formula & space group & system & theory & remark & result \\
\hline
NiV2O6 (nickel metavanadate) & P21/c, No. 14 & - & derived from displacements and Berry phases for the dielectric response (r2SCAN+U) & - & lowest IR-active phonon frequency 131 cm^-1 \\
LaPtPO & P4/nmm, No. 129 & - & r²SCAN & - & EFG tensor eigenvalue Vzz for O 0.46 ×10²¹ V/m²; EFG asymmetry parameter η at the O site 0.00; absolute value of the nuclear quadrupole coupling constant of oxygen 0.282 MHz; highest O NQR frequency 0.085 MHz \\
LaAgZnIn & F-43m & - & r²SCAN & - & bare intraband plasma frequency ħω_p 5.52 eV; lowest-energy plasmon 12.15 eV; plasmonic FOM (−Re ε/Im ε) at 633 nm 0.69; solar absorptance at zero transmittance 38 %; light transmittance τv of a 10 nm layer 30 %; average interband ε₂ between 800 and 2500 nm 24 \\
chalcopyrite MgSnAs2 & - & (110) facet & r²SCAN & - & specific surface energy 0.66 J m-2 \\
AlTi2O5 & Cmcm & - & r2SCAN+U & - & paramagnetic Curie temperature θp 389 K \\
MnCu5Al & P4/mmm, No. 123 & using the MnAu5Al cell parameters & PBEsol & - & net magnetization 0.00 μB per atom \\
PbRu2O6 & P-31m, No. 162 & neutral missing oxygen atom, 27-atom cell, chemical potentials of the pure elements & SevenNet-0 (machine-learned potential) & - & energy of formation 1.78 eV \\
ζ-dimanganese nitride & Pbcn, No. 60 & T/K = 300 & r²SCAN & These force constants put the top of the spectrum at 523 cm⁻¹, where frozen waves give 577, so the fit is doubtful & median phonon mean free path for heat conduction 30 nm; median group velocity of heat-carrying phonons 2.9 km s⁻¹; median phonon scattering time for heat-carrying modes 12 ps \\
Ca2V2O7 (calcium pyrovanadate) & P-1, No. 2 & T/K = 600 & r²SCAN & - & a-axis lattice thermal conductivity 1.8 W m-1 K-1; LTC along the b-axis 1.6 W m-1 K-1; lattice part of the thermal conductivity along c 1.4 W m-1 K-1 \\
Nb4C3N & P4/mmm, No. 123 & using the Hf4C3N cell parameters & MS0 & - & average DOS within approximately ±0.2 eV of the Fermi level 0.431 states/eV per atom \\
Pnma SrZnO2(001) on Pnma SrGd2O4(100) & - & - & r2SCAN+rVV10 with HSE06 band edges & 4f levels left out & band offset VBM(SrZnO2) − VBM(SrGd2O4) 0.46 eV; band offset CBM(SrZnO2) − CBM(SrGd2O4) -0.77 eV \\
Er6Cu16Al7 & Fm-3m, No. 225 & - & r²SCAN & - & crystal density 8.14 g cm⁻³; energy relative to the most stable decomposition products -10 meV atom⁻¹; density of states at the Fermi energy 0.45 per eV per atom \\
K2LiCoH6 & P-3m1, No. 164 & T/K = 300 & r²SCAN & - & median velocity of phonons carrying heat along the worst-conducting direction 1.8 km s⁻¹; median τ of heat-carrying phonons along the direction of lowest κ 8.7 ps \\
ZnSe2(110)/LaYO3(001) & - & - & r2SCAN+rVV10 & - & work of separation W_sep 1.34 J m-2; smallest cross-interface atomic separation 1.92 Å \\
ZrNb4Mo5 & P4/mmm, No. 123 & - & r²SCAN & - & hyperbolic window width 0.00 eV; average interband ε₂ between 800 and 2500 nm 39 \\
Li2EuHfF8 & I-4, No. 82 & - & r²SCAN & - & electron DOS effective mass 24 mₑ; effective density of states at the conduction band edge at room temperature 3e+21 cm^-3; gap to the next-higher conduction band in the same spin channel 0.47 eV; energy of the opposite-spin conduction band minimum above the CBM 0.00 eV; splitting between the top valence band and the next same-spin band 0.02 eV \\
Ca2InGaF8 & P2/m & - & r²SCAN & - & B/G 4.06; longitudinal sound velocity 4.38 km s⁻¹; shear-wave speed cs 1.89 km s⁻¹; average elastic wave velocity vm 2.13 km s⁻¹; Debye temperature TD 255 K; κph,min 0.73 W m-1 K-1 \\
UFeAl2 & Cmcm, No. 63 & - & r²SCAN & - & percentage of the positive CTE contribution offset by negative-Grüneisen modes at room temperature (r2SCAN) 0.00 %; mean linear thermal expansion coefficient at room temperature within the full quasi-harmonic approximation (r2SCAN) 11.5 ppm/K \\
SrV2O6 (strontium metavanadate) & C2/m, No. 12 & (010) biaxial strain, ε = +0.8% & r2SCAN+D3(BJ) & - & lowest zone-center optical phonon frequency (negative if imaginary) 89.16 cm^-1; one-third of the trace of the high-frequency dielectric tensor 4.590; long-wavelength index of refraction (isotropic average) 2.142 \\
CdZnS2 & Pna21, No. 33 & (100) facet & r²SCAN & - & specific surface energy 0.45 J m-2 \\
KBr & Pm-3m & at 300 K & r2SCAN+rVV10 & - & cubic-to-harmonic force ratio in percent at classical thermal displacements 25; four-phonon share of heat-carrying phonon scattering in per cent 26; percent of lattice heat conduction due to interband phonon tunneling 7 \\
Ba4OBr6 & P63mc, No. 186 & hole-type charge carriers & r2SCAN + SOC & The holes are so heavy that they may hop rather than move in bands, which the calculation assumes & peak thermoelectric power factor per relaxation time at room temperature 4.3 ×10¹⁰ W/(m K² s); peak thermoelectric power factor per relaxation time at 600 K 4.0 ×10¹⁰ W/(m K² s); peak thermoelectric power factor per relaxation time at 900 K 3.3 ×10¹⁰ W/(m K² s) \\
MgAlNOF6 & Imma, No. 74 & - & HSE06+D3 & - & calculated minimum direct band gap 2.92 eV; crystal density 2.64 g cm⁻³; energy relative to the most stable decomposition products 41 meV atom⁻¹ \\
Ca2Sn3O8 & R-3m, No. 166 & - & r²SCAN & - & crystal density 5.18 g cm⁻³; energy relative to the most stable decomposition products 27 meV atom⁻¹; atomisation energy per atom 5.15 eV atom⁻¹ \\
SbSBr & Pnma & - & r2SCAN+rVV10 & - & mean Sb Bader volume 21.7 Å^3; mean S Bader volume 25.5 Å^3; mean Br Bader volume 33.2 Å^3 \\
Co3O3(PO4) & R3m, No. 160 & - & r2SCAN+U & - & m* of holes parallel to the (001) plane 5.5 mₑ; mh* along c 12 mₑ \\
BaRh2In & R-3m, No. 166 & - & r²SCAN & - & average DOS within approximately ±0.2 eV of the Fermi level 0.727 states/eV per atom; Fermi velocity averaged over the Fermi surface 3.763 10⁵ m/s \\
BiWO2 & R-3m, No. 166 & - & r2SCAN+U & - & 2p orbital population per O atom (occupied states) 5.0; DOS-weighted average of E − EF over occupied O 2p states -5.30 eV \\
Sc4Ag3Ga & R-3m & - & r²SCAN & - & reflectance at 450 nm 43 %; reflectance at 550 nm 41 %; reflectance at 633 nm 44 %; reflectance at 650 nm 44 % \\
Na2MnHfTe4 & P2/m, No. 10 & - & r2SCAN+rVV10 shifted to the HSE06 gap & - & calculated offset of the absorption onset above the band gap 0.05 eV; E_onset (direct absorption, α = 10/μm) 1.71 eV; optical absorption coefficient for vertical transitions at a wavelength of 589 nm 19 per μm; ideal solar conversion efficiency of a 0.5 micron thick PV cell without phonon-assisted absorption 20.9 % \\
SrVO3 & I4/mcm, No. 140 & - & r2SCAN+U & - & avg. on-site spring constant k of Sr 101 N/m; avg. on-site spring constant k of V 326 N/m; avg. on-site spring constant k of O 169 N/m \\
Ni1.5Fe1.5P & I-4, No. 82 & disordered solid solution & r²SCAN & - & E_mix 24.2 meV atom⁻¹; regular solution parameter Ω 0.129 eV per shared site; spin magnetisation per atom 0.96 μB per atom; crystal density 7.58 g cm⁻³; (V − V_Vegard)/V_Vegard 0.9 % \\